Calculated properties

- bcc indium: DFT-PBE cell volume (2 atoms) 55.80 Å³
- InAl2GaAs2P2 in Pmm2, orthorhombic: GFN1-xTB (tight binding) cell volume 182.5 Å³, number of formula units Z 1